Calculated properties

NiFe$_2$ (No. 225) | GGA-PBEsol (remark: another spin order may be lower) | net magnetic moment: 6.32 μB per formula unit